DFT results

We ran HSE06 on PbSi4C5 (Imm2, no. 44) and found that its E_f is 0.1 eV per atom.
We ran r²SCAN on ZrRuNiIn (F-43m) and found that its E_f is -0.4 eV per atom.
We ran r²SCAN on Ca2Ga2Si (C2/m, no. 12) and found that its E_f is -0.6 eV per atom.
When PbHgS2 (P-3m1, no. 164) is calculated with LDA (remark: doubtful: it includes the strain energy of another functional's geometry), the E_f is -0.3 eV per atom.
When VMoRh6 (P-6m2, no. 187) is calculated with r²SCAN, the E_f is -0.3 eV per atom.
We ran r²SCAN on UIr3 (Pm-3m) and found that its E_f is -0.7 eV per atom.
When Sc2TeSe2 (Fddd) is calculated with HSE06, the E_f is -1.8 eV per atom.
When Ba3CeTh2N6 (C2/m, no. 12) is calculated with r²SCAN, the E_f is -1.3 eV per atom.
When Ga2Sn3Cl8 (C2/m, no. 12) is calculated with r2SCAN+rVV10, the E_f is -1.0 eV per atom.
Experimentally, ZnSiO3 (phase not stated) has a formation enthalpy of -1260 kJ/mol (298 K). We ran MACE-MPA-0 (machine-learned potential) on zinc metasilicate (R3c, no. 161) and found that its E_f is -2.1 eV per atom.
When Pd5AuP (P4/mmm, no. 123) is calculated with r²SCAN, the E_f is -0.3 eV per atom.
We ran r2SCAN+U on Ca3Ge3V2O12 (P-1, no. 2) and found that its E_f is -2.7 eV per atom.
We ran PET-OMat-S (machine-learned potential) on ScZrRuFe (F-43m, no. 216) and found that its E_f is -0.4 eV per atom.
We ran GGA-PBEsol on In3GaAs3Sb (Cm, no. 8) and found that its E_f is -0.2 eV per atom.
When Sr3SnSe3S (R3m, no. 160) is calculated with r2SCAN+rVV10, the E_f is -1.9 eV per atom.
We ran r²SCAN on Sr2NiRh3O8 (R-3m, no. 166) and found that its E_f is -1.6 eV per atom.
When Pu3BiH3 (Pm-3n, no. 223) is calculated with r²SCAN, the E_f is -0.6 eV per atom.
We ran r²SCAN on YCo4B (P6/mmm, no. 191) and found that its E_f is -0.2 eV per atom.
We ran GGA-PBEsol on B2Al2NAsP2 (C2) and found that its E_f is -0.4 eV per atom.
We ran r2SCAN+rVV10 on lithium indium ditelluride (Pna2_1, no. 33) and found that its E_f is -0.7 eV per atom.
When palladium monohydride (Fm-3m, no. 225) is calculated with vdW-DF3-opt2, the E_f is -0.1 eV per atom.
When Cs2CaMn2Te4 (C2/m, no. 12) is calculated with PET-OMat-S (machine-learned potential) (remark: not the ground state), the E_f is -0.9 eV per atom.
We ran r²SCAN on Pt2Sn (I4/mmm) and found that its E_f is -0.4 eV per atom.
When Hf4CN3 (Pm-3m, no. 221) is calculated with LDA, the E_f is -1.9 eV per atom.